First-principles data

With r2SCAN, we obtain for BAsO4 (P-43n) a magnetic moment per atom of 0.00 μB/atom. With PBE, we obtain for Cs2Cu3Te2F (R-3m) a magnetic moment per atom of 0.00 μB/atom. Calculations on CsCu(BF₄)F₂ (Cmcm) with r2SCAN (remark: the magnetic order is undecided) yield a magnetic moment per atom of 0.11 μB/atom. Calculations on Mo2(NH3)3Cl6 (Cm) with r2SCAN+rVV10 yield a magnetic moment per atom of 0.00 μB/atom. With r2SCAN, we obtain for Li2Pd (P6/mmm) a magnetic moment per atom of 0.00 μB/atom. Calculations on Ca4AgSi4 (Immm) with r2SCAN yield a magnetic moment per atom of 0.04 μB/atom. With r2SCAN+rVV10, we obtain for NaCaP (F-43m) a magnetic moment per atom of 0.00 μB/atom. Calculations on Hf₂Fe₁₇ (R-3m) with r2SCAN yield a magnetic moment per atom of 2.20 μB/atom. With r2SCAN+rVV10, we obtain for Bi2SnSe4 (R-3m) a magnetic moment per atom of 0.00 μB/atom. With r2SCAN, we obtain for Li₂CaBeF₆ (Cmc2₁) a magnetic moment per atom of 0.00 μB/atom. With PBE, we obtain for Ca3IrN3 (Cmcm) a magnetic moment per atom of 0.00 μB/atom. With r2SCAN, we obtain for Li2AuH2 (I4/mmm) a magnetic moment per atom of 0.00 μB/atom. Calculations on Tl2TeO3 (Cm) with r2SCAN+rVV10 yield a magnetic moment per atom of 0.00 μB/atom. Calculations on B1 lanthanum phosphide with PBEsol yield a magnetic moment per atom of 0.00 μB/atom. Calculations on Li₂PtSn (F-43m) with PBE yield a magnetic moment per atom of 0.00 μB/atom. Calculations on BiF3 (P-3m1) with r2SCAN+rVV10 yield a magnetic moment per atom of 0.00 μB/atom. With r2SCAN+rVV10, we obtain for Y₆Ru₂N₃ (P4/mmm) a magnetic moment per atom of 0.00 μB/atom. Calculations on Ge₆XeO₁₂ (I-43m) with r2SCAN yield a magnetic moment per atom of 0.00 μB/atom. With r2SCAN+U, we obtain for Cu₂FeCrO₄ (R-3m) a magnetic moment per atom of 0.25 μB/atom. Calculations on Ta4Fe7Si6 (Im-3m) with PBE yield a magnetic moment per atom of 0.12 μB/atom. Calculations on NiPtGe₂O₆ (Cmmm) with r2SCAN+U (remark: the magnetic order is undecided) yield a magnetic moment per atom of 0.00 μB/atom. Calculations on KNi3Bi5 (P6/mmm) with r2SCAN yield a magnetic moment per atom of 0.00 μB/atom. Calculations on LuSI (Pmmn) with r2SCAN yield a magnetic moment per atom of 0.00 μB/atom. Calculations on BN (P-6m2) with r2SCAN+D4 yield a magnetic moment per atom of 0.00 μB/atom.